Computed values

Compound, Symmetry, Method, Remark, Result
TiCl₂Br₂, "Cmmm, no. 65", PET-MAD-S 1.6+D3(BJ) (machine-learned potential), -, conventional cell volume (Z = 2) 350.5 Å³; volume per atom 35.05 Å³
Sb₂SeTe₂, "R3m, no. 160", rev-vdW-DF2, -, "conventional cell volume (hexagonal axes, Z = 3) 458.9 Å³; volume per atom 30.60 Å³"
K₄LiAlF₈, "C2/m, no. 12", PET-MAD-S 1.6 (machine-learned potential), -, conventional cell volume 404.6 Å³; number of atoms in the cell 28
Lu₂TaNbO₈, "P2, no. 3", GGA-PBE, -, conventional cell volume 145.8 Å³; number of atoms in the cell 12
Pd₂CoCuIn₈, "P422, no. 89", PET-OMat-S (machine-learned potential), -, conventional cell volume (Z = 1) 244.7 Å³
Y₅Ga₃, "I4/mcm, no. 140", r²SCAN, -, conventional cell volume (Z = 4) 828.5 Å³
corundum-type Rh₂O₃, -, GGA-PBEsol, -, conventional cell volume (hexagonal axes) 312.3 Å³; number of atoms in the cell 30; volume per atom 10.41 Å³
Ti₆AgAu, "I4/mmm, no. 139", PET-OMat-S (machine-learned potential), -, conventional cell volume (16 atoms) 271.7 Å³
Ti3B8O6N8, P-1, r²SCAN, -, conventional cell volume 743.2 Å³; number of formula units Z 3; volume per atom 9.910 Å³
DyZnSi, "P6̄m2, no. 187", SCAN+rVV10, -, conventional cell volume 57.87 Å³; number of formula units Z 1
Zr₅Bi₃O, "P6₃/mcm, no. 193", GGA-PBEsol, -, conventional cell volume 364.3 Å³; number of formula units Z 2
FePtPd₃Mn₃, "Pmm2, no. 25", r²SCAN, not the ground state, conventional cell volume 118.0 Å³; number of formula units Z 1
Zn4CdS3Se2, Cm, PET-OMat-S (machine-learned potential), -, conventional cell volume (20 atoms) 452.4 Å³
AlBP₂, "P4̄m2, no. 115", r²SCAN, -, conventional cell volume 63.35 Å³; number of formula units Z 1
Nb₅Au, "Cmmm, no. 65", SevenNet-l3i5 (machine-learned potential), -, conventional cell volume (12 atoms) 219.2 Å³
NbRu₃O₈, "Cmmm, no. 65", MACE-MPA-0 (machine-learned potential), -, conventional cell volume 270.0 Å³; number of atoms in the cell 24
CuAlTeSe, "Cc, no. 9", r²SCAN, -, conventional cell volume (Z = 4) 389.1 Å³
CdSn3Se4, P4/mmm, PET-OMat-S (machine-learned potential), -, conventional cell volume (Z = 1) 214.6 Å³; volume per atom 26.82 Å³
Ti₆CoPd, "I4/mmm, no. 139", r²SCAN, -, conventional cell volume 249.2 Å³; number of atoms in the cell 16; volume per atom 15.58 Å³
Hg₂GeSiSb₄, "I4̄, no. 82", GGA-PBEsol, -, conventional cell volume (16 atoms) 486.7 Å³; volume per atom 30.42 Å³
NiAl₅, "P2/m, no. 10", GGA-PBEsol, -, conventional cell volume (Z = 1) 87.87 Å³; volume per atom 14.64 Å³
Zr₃Mo₂S₁₀, "P312, no. 149", r2SCAN+rVV10, -, conventional cell volume 645.9 Å³; number of atoms in the cell 30; volume per atom 21.53 Å³
Pt3In, Cmmm, r2SCAN+SOC, -, conventional cell volume (Z = 2) 130.4 Å³
TaMnIr₂, "Fm3̄m, no. 225", r²SCAN, -, conventional cell volume (Z = 4) 245.6 Å³; volume per atom 15.35 Å³
ZrTi₃Si₃Ge, "Pm, no. 6", PET-OMat-S (machine-learned potential), -, conventional cell volume 128.1 Å³; number of formula units Z 1
TiNi₂Al₃, "P3̄m1, no. 164", GGA-PBE, -, conventional cell volume 84.06 Å³; number of formula units Z 1
LuTl₂, "Cmmm, no. 65", r²SCAN, -, conventional cell volume (12 atoms) 307.4 Å³
Sn₃S₂Se₄, "C2/m, no. 12", optB88-vdW, -, conventional cell volume 477.8 Å³; number of atoms in the cell 18; volume per atom 26.55 Å³
half-Heusler HfIrSb, -, r2SCAN+rVV10, -, conventional cell volume 247.2 Å³; number of formula units Z 4
Tl₂AgNpCl₈, "P2/m, no. 10", r2SCAN+U, -, conventional cell volume 378.8 Å³; number of atoms in the cell 12
Ta2Mo, P4/mmm, SevenNet-l3i5 (machine-learned potential), -, conventional cell volume (Z = 2) 104.1 Å³
Pb₄SnSSe₄, "R3m, no. 160", BEEF-vdW, -, conventional cell volume (hexagonal axes) 896.9 Å³; number of formula units Z 3